formula & symmetry & functional & unit cell volume [Å³] & number of atoms in the cell \\
\hline
Ni$_{2}$AuSn & Fm$\bar{3}$m, no. 225 & DFT (PBEsol) & 228.5 & 16 \\